Crystal  Symmetry  Functional  Result
Nd2Te3  Pnma  vdW-DF-cx  volume of the unit cell 632.4 Å³; number of formula units Z 4
orthorhombic Mn2FeB2  No. 65  DFT-r2SCAN  unit-cell volume 178.8 Å³; number of formula units Z 4
orthorhombic Ti3HfC3  No. 63  MACE-MPA-0 (machine-learned potential)  volume of the conventional unit cell (28 atoms) 338.9 Å³
rhombohedral Bi2Sb2S3  No. 166  r2SCAN+rVV10  unit cell volume (hexagonal axes, 21 atoms) 582.3 Å³; volume per atom 27.73 Å³
monoclinic Ge3Si8C  No. 8  DFT-r2SCAN  unit cell volume 476.6 Å³; number of formula units Z 2
tetragonal Co2CuSi2  No. 127  DFT-PBEsol  unit cell volume (10 atoms) 110.0 Å³
hexagonal BaPdO3  No. 194  MACE-MPA-0 (machine-learned potential)  unit cell volume 154.2 Å³; number of atoms in the cell 10; volume per atom 15.42 Å³
monoclinic Mo3CrN4  No. 12  SevenNet-0 (machine-learned potential)  volume of the conventional unit cell (16 atoms) 156.7 Å³
CaNiPb  Pnma  DFT-r2SCAN  unit cell volume 262.4 Å³; number of atoms in the cell 12
cubic Dy3Ag3Sb4  No. 220  DFT-r2SCAN  unit-cell volume 970.4 Å³; number of atoms in the cell 40
trigonal Ge4Si7C  No. 156  r2SCAN+SOC  unit cell volume 232.0 Å³; number of atoms in the cell 12; volume per atom 19.33 Å³
trigonal Pb2HgSe3  No. 164  PET-MAD-S 1.6 (machine-learned potential)  volume of the conventional unit cell (Z = 1) 165.3 Å³
tetragonal BaIn2O4  No. 141  DFT-HSE06  cell volume 447.0 Å³; number of atoms in the cell 28
cubic Hf3Cu  No. 221  DFT-r2SCAN  conventional cell volume (4 atoms) 76.61 Å³
rhombohedral Cu2FeRh3O7  No. 160  DFT-HSE06  cell volume V (hexagonal axes) 443.4 Å³; number of formula units Z 3
rhombohedral ZnCdTe2  No. 160  DFT (LDA)  unit cell volume (hexagonal axes, 12 atoms) 364.3 Å³
hexagonal FeS  No. 194  PBE+D2  unit cell volume 47.68 Å³; number of formula units Z 2; volume per atom 11.92 Å³
stannite-type Cu2ZnGeTe4  -  DFT (LDA)  unit cell volume 420.4 Å³; number of formula units Z 2
rhombohedral La3PtTeI2  No. 160  optB86b-vdW  cell volume V (hexagonal axes) 725.8 Å³; number of formula units Z 3
tetragonal KBaTaS4  No. 82  DFT-r2SCAN  cell volume V 433.9 Å³; number of formula units Z 2; volume per atom 30.99 Å³
In4Sb3P  P-43m  PET-OMAD-S (machine-learned potential)  unit cell volume 256.5 Å³; number of atoms in the cell 8
orthorhombic IrPdSi2  No. 26  PET-OMat-S (machine-learned potential)  conventional cell volume (Z = 2) 118.1 Å³; volume per atom 14.76 Å³
rhombohedral Na2LiWO3F3  No. 146  DFT-HSE06  volume of the unit cell (hexagonal axes, 30 atoms) 378.0 Å³
tetragonal TiO2  No. 137  DFT-PBE  volume of the unit cell (Z = 2) 61.33 Å³
triclinic C19H14F6N2  No. 2  PET-MAD-S 1.6+D3(BJ) (machine-learned potential)  conventional cell volume 832.0 Å³; number of formula units Z 2
trigonal CSi11  No. 156  DFT-r2SCAN  conventional cell volume 222.2 Å³; number of formula units Z 1; volume per atom 18.51 Å³
tetragonal Ru4Al3Si  No. 123  DFT-r2SCAN  cell volume (Z = 1) 103.9 Å³
Heusler ZrCo2Sn  -  DFT-PBEsol  volume of the unit cell 238.6 Å³; number of formula units Z 4
monoclinic Sr3PtHf2O9  No. 14  DFT-r2SCAN  unit cell volume 791.4 Å³; number of atoms in the cell 60; volume per atom 13.19 Å³
rhombohedral NaSr2Zr2Zn8  No. 160  DFT-PBEsol  unit-cell volume (hexagonal axes) 868.5 Å³; number of atoms in the cell 39
monoclinic Ca2FeNbO6  No. 14  r2SCAN+U  unit cell volume (20 atoms) 233.8 Å³
monoclinic TiW  No. 11  DFT-PBEsol  unit cell volume (4 atoms) 62.95 Å³